Within DFT (r2SCAN), MgAgZn₂ [I4/mmm] is found to have a unit cell volume (8 atoms) of 128.2 Å³ and a volume per atom of 16.02 Å³.

Ga₂Al₂BSb₅ [R3m] was studied in hybrid DFT (HSE06), where its volume of the unit cell (hexagonal axes, 30 atoms) equals 806.2 Å³ and its volume per atom equals 26.87 Å³.

Hg₄Cu [I4/mmm] was studied in r2SCAN+SOC, where its volume of the unit cell (Z = 2) equals 211.9 Å³.

HfGe3Zr4N2 [Fmmm] was studied in DFT (PBEsol), where its unit-cell volume (Z = 4) equals 683.2 Å³.

Within DFT (r2SCAN), Hf₂CN [Fd3̄m] is found to have a cell volume V (Z = 16) of 771.8 Å³.

Cr₄Ru₈Be₃Sn [Pm3̄m] was studied in DFT (LDA), where its unit cell volume (16 atoms) equals 193.3 Å³.

PdNb₂S₄Se₂ [C2/m] was studied in HSE06+D3(BJ), where its conventional cell volume (18 atoms) equals 336.5 Å³.

CoPtIr₂Si₄ [Pm] was studied in vdW-DF-cx, where its unit-cell volume (8 atoms) equals 111.4 Å³ and its volume per atom equals 13.92 Å³.

Within BEEF-vdW, Mg₂NiO₄ [Imma] is found to have a unit cell volume (28 atoms) of 294.9 Å³.

Al₄P₂AsSb [Pmm2] was studied in GFN1-xTB (tight binding), where its volume of the unit cell equals 177.5 Å³ and its number of atoms in the cell equals 8.

Bi₂ScSbTe₆ [Pm] was studied in r2SCAN+rVV10, where its unit cell volume equals 333.7 Å³ and its number of atoms in the cell equals 10.

YZrS₂ [R3̄m] was studied in SevenNet-0 (machine-learned potential), where its volume of the unit cell (hexagonal axes, 12 atoms) equals 234.0 Å³.